{"compound": "YPd2B2C", "space_group": "I4/mmm", "method": "derived from r²SCAN and from Eliashberg theory (on PBEsol's linear response)", "μ₀H_c(0 K) [mT]": 333}